{"formula": "Ag2BeSiSe4", "sg": "I-4", "case": "at 300 K", "xc": "r2SCAN", "cubic forces at classical thermal displacements percent of harmonic": 21, "four phonon percent of heat carrying phonons scattering": 28, "tunnelling percent of conductivity": 19}
{"formula": "BaCu2Zn2", "sg": "C2/c", "xc": "r2SCAN", "electrons per atom (filled shells, Ba 5p)": 6.0, "band centre from the Fermi level (filled shells, Ba 5p) [eV]": -14.01, "electrons per atom (filled shells, Cu 3d)": 9.8, "band centre from the Fermi level (filled shells, Cu 3d) [eV]": -3.13, "electrons per atom (filled shells, Zn 3d)": 10, "band centre from the Fermi level (filled shells, Zn 3d) [eV]": -7.41}
{"formula": "Hf3TaB4", "sg": "Pm", "xc": "r2SCAN", "remark": "metallic, and in good metals electrons carry most of the heat", "bulk over shear modulus": 1.19, "longitudinal sound speed [km/s]": 6.11, "transverse sound speed [km/s]": 3.84, "mean sound speed [km/s]": 4.23, "Debye temperature [K]": 544, "minimum lattice thermal conductivity [W/(m K)]": 1.4}
{"formula": "Sr2Ir4AlSi3", "sg": "P-4m2", "xc": "r2SCAN", "interband ε2 (3 eV)": 13, "interband ε2 (5 eV)": 5.4}
{"formula": "AuCuAl2O4", "sg": "P-6m2", "case": "at 4 GPa", "xc": "HSE06", "volume [Å³/atom]": 10.3}
{"formula": "monoclinic Fe(NH₃)₂PO₄", "sg": "No. 14", "xc": "r²SCAN+U", "largest spin moment within a sphere [μB]": 4.03, "best other order less best altermagnet [meV per magnetic atom]": -7.2}
{"formula": "tetragonal EuCo₂As₂ (europium cobalt arsenide)", "sg": "No. 139", "case": "(101) surface plane, outermost layer As, subsurface Co", "xc": "r2SCAN", "tensile surface stress averaged over directions [N/m]": 0.7}
{"formula": "monoclinic Rb₃Cu₂HgF₉ (rubidium copper mercury fluoride)", "sg": "No. 5", "xc": "r²SCAN+U", "mean Bader basin volume (Rb) [Å³]": 23.4, "mean Bader basin volume (Cu) [Å³]": 8.9, "mean Bader basin volume (Hg) [Å³]": 17.1, "mean Bader basin volume (F) [Å³]": 13.9}